TiTaVN3 [Imm2] | r²SCAN | unit-cell volume 116.6 Å³ | number of atoms in the cell 12
Cu2PbSeS2 [Cc] | GGA-PBEsol | unit-cell volume 518.9 Å³ | number of formula units Z 4
YTiNbIr2 [#119] | r²SCAN+SOC | unit-cell volume 198.1 Å³ | number of atoms in the cell 10
Al3SiCP2N [#6] | r²SCAN | unit-cell volume (8 atoms) 117.0 Å³ | volume per atom 14.62 Å³
La8Rh2IrPt [#10] | r²SCAN | unit-cell volume (Z = 1) 405.4 Å³ | volume per atom 33.78 Å³
LiLa2AuO2Te2 [#115] | GGA-PBEsol | unit-cell volume 167.0 Å³ | number of atoms in the cell 8
ScNiP [#216] | r²SCAN | unit-cell volume (Z = 4) 180.4 Å³
ScNaSn [#216] | r²SCAN | unit-cell volume (Z = 4) 306.7 Å³
GaScIn2N4 [#119] | GGA-PBEsol | unit-cell volume 184.8 Å³ | number of formula units Z 2
K3Bi3Te2SSe3 [Cm] | GGA-PBEsol | unit-cell volume 751.3 Å³ | number of atoms in the cell 24
KSc(C2O4)2·2H2O [#180] | r²SCAN+rVV10 | unit-cell volume (Z = 3) 767.4 Å³
Ag2InBS4 [#82] | r²SCAN | unit-cell volume 323.5 Å³ | number of atoms in the cell 16